First-principles data

At the the study of a defect (r²SCAN, against HSE06's band edges) level, the Li vacancy in 2H-LiTaS₂ shows a defect's formation energy in mid-gap, under the growth that favours it of -0.87 eV.
At the PBE0-1/3 level, NaCuCdS₂ (space group P3m1) shows a calculated smallest direct gap of 2.635 eV.
At the r²SCAN+rVV10 level, NaSn₂SbBr₈ (space group P2/m) shows an electrons per atom (filled shells, Sn 5s) of 1.9, a band centre from the valence band top (filled shells, Sn 5s) of -5.51 eV, an electrons per atom (filled shells, Sn 5p) of 1.4, an electrons per atom (filled shells, Sb 5s) of 2.0, a band centre from the valence band top (filled shells, Sb 5s) of -8.45 eV and an electrons per atom (filled shells, Sb 5p) of 2.1.
According to r²SCAN+rVV10, melt-quenched amorphous Se₀.₄₃Ge₀.₃₄Si₀.₂₃ (remark: a learned potential made the glass) has a harmonic heat capacity (500 K) of 0.369 J/(g K) and a harmonic heat capacity (600 K) of 0.373 J/(g K).